Calculated properties

crystal, symmetry, method, remark, net moment [μB/formula unit]
Ni₈Co, "I4/mmm, #139", AM05, -, 6.68
Fe₂Bi₅O₁₂, "C2/m, #12", r2SCAN, -, 0.00
PtCoFeV, "Pmmm, #47", PBEsol, doubtful, 1.77
Ca2AuC8, C2/m, r2SCAN, -, 0.00
Be₂B₂O₅, "Pna2₁, #33", r2SCAN, -, 0.00
GaNi₆Tc, "P4/mmm, #123", r2SCAN, -, 2.11
CoNi₂Si, "P4/mmm, #123", r2SCAN, -, 0.00
HfBa₃S₅, "I4/mcm, #140", PBE, -, 0.00
UAc₃O₇, "Cmcm, #63", HSE06, -, 1.00
TeSO₆, "P-1, #2", r²SCAN+U+rVV10, -, 0.00
Au₂CuHf₂, "I4/mmm, #139", r2SCAN, -, 0.00
Ta₃ScC₄, "Cmmm, #65", r2SCAN, -, 0.00
Mo₂KO₄, "P-1, #2", HSE06, -, 0.00
MgCuSi₂O₆, "C2/c, #15", r2SCAN, -, 0.00
wurtzite-derived MoZn₃N₄, -, r²SCAN+rVV10, -, 0.00
BeSiBiP, "Cc, #9", r2SCAN, -, 0.00
NiAcC₂, "P4/nmm, #129", r2SCAN, -, 0.00
V₂W₂S₅Te₃, "P3m1, #156", HLE17, doubtful, 0.04
alpha-NaAlO2, R-3m, r2SCAN, -, 0.00
GaAmO3, P63/mmc, r2SCAN, -, 0.00
Zn₈Zr₂Sr₂Na, "R3m, #160", PBEsol, -, 0.00
ReRuBr₂Cl₄, "C2/m, #12", r2SCAN, -, 0.00
rock-salt neodymium monosulfide, -, r2SCAN, other calculations of this phase find no net moment, 3.56
TiBr₂ (titanium dibromide), "Fm-3m, #225", LDA, another spin order may be lower, 2.00